CaPo in Fm-3m by r2SCAN+rVV10 -> maximum acousto-optical figure of merit n⁶p²/(ρv³) for longitudinal sound waves 9.00 10⁻¹⁵ s³/kg, Brillouin figure (n⁷p²/ρv)_max 262.8 10⁻⁹ m² s/kg, maximum stress-optic coefficient 8.30 per TPa
PbFCl-type BaHCl by r2SCAN+rVV10 -> maximum acousto-optical figure of merit n⁶p²/(ρv³) for longitudinal sound waves 7.57 10⁻¹⁵ s³/kg, Brillouin figure (n⁷p²/ρv)_max 167 10⁻⁹ m² s/kg, orientation-averaged dn/dp 13.88 10⁻³ per GPa, maximum stress-optic coefficient 5.21 per TPa